formula	symmetry	method	result
HfVSb	I4/mmm	DFT-r2SCAN	bare Drude plasma energy 3.01 eV; lowest unscreened intraband plasma energy over electric-field directions 2.52 eV; lowest volume plasmon energy E<sub>p</sub> 18.43 eV; opaque-surface solar absorptance α<sub>sol</sub> 48 %; light transmittance τ<sub>v</sub> of a 10 nm layer 24 %; hyperbolic window width 0.00 eV
Au<sub>7</sub>InAl<sub>2</sub>	I4/mmm, tetragonal	DFT-r2SCAN	bare Drude plasma energy 6.91 eV; lowest unscreened intraband plasma energy over electric-field directions 4.77 eV; plasmonic quality factor −ε<sub>1</sub>/ε<sub>2</sub> at 633 nm 1.7; opaque-surface solar absorptance α<sub>sol</sub> 18 %; light transmittance τ<sub>v</sub> of a 10 nm layer 28 %; hyperbolic window width 0.00 eV